First-principles data

DFT-r2SCAN gives Hf$_3$La$_2$O$_9$ (space group P$\bar{3}$c1, #165) a total spin moment of 0.00 μB/formula unit.
DFT-PBEsol predicts that B$_2$Co$_3$Ho (space group P6/mmm, #191) (remark: other calculations of this phase find no net moment) has a magnetic moment per formula unit of 4.07 μB.
r2SCAN+rVV10 gives MnRh$_2$Se$_3$Te (space group Imm2, #44) a total spin moment of 0.00 μB/formula unit.
r2SCAN+U gives O$_{24}$Ti$_{15}$V (space group P1, #1) (remark: the magnetic order is undecided) a magnetic moment per formula unit of 0.00 μB.
DFT-r2SCAN gives Rb$_2$Cu(H$_2$P$_2$O$_7$)$_2$·2H$_2$O (space group P$\bar{1}$, #2) a total spin moment of 1.00 μB per formula unit.
DFT-HSE06 predicts that AsIO5 (space group Cc) has a magnetic moment per formula unit of 0.00 μB.
r2SCAN+rVV10 gives Bi$_2$Sb$_4$Te$_3$ (space group P$\bar{3}$m1, #164) a magnetic moment of 0.00 μB per formula unit.
DFT-HSE06 predicts that Hg5W18O54 (space group P31m) has a magnetic moment of 0.00 μB/formula unit.
r2SCAN+U predicts that CaO$_7$P$_2$V (space group P$\bar{1}$, #2) has a total spin moment of 0.00 μB/formula unit.
DFT-PBEsol predicts that N$_6$Ti$_4$Zr (space group C2/m, #12) has a magnetic moment of 0.00 μB/formula unit.
DFT-HSE06 predicts that GaMn$_3$ (space group P6$_3$/mmc, #194) has a net moment per formula unit of 9.95 μB.
DFT-HSE06 predicts that Al$_3$Cu$_3$P$_8$Se$_4$Si$_5$ (space group I$\bar{4}$, #82) has a net moment per formula unit of 0.00 μB.
DFT-HSE06 gives IrK$_2$O$_4$ (space group C2/m, #12) (remark: other calculations of this phase find no net moment) a magnetic moment of 1.00 μB/formula unit.
DFT-PBE gives B$_4$EuOs$_4$ (space group P4$_2$/nmc, #137) a total spin moment per formula unit of 0.00 μB.
DFT-r2SCAN predicts that IrO$_6$Sc$_2$ (space group P4$_2$/mnm, #136) has a net moment of 0.00 μB/formula unit.
DFT (LDA) predicts that CuV2F12 (space group P-1) has a magnetic moment of 1.00 μB per formula unit.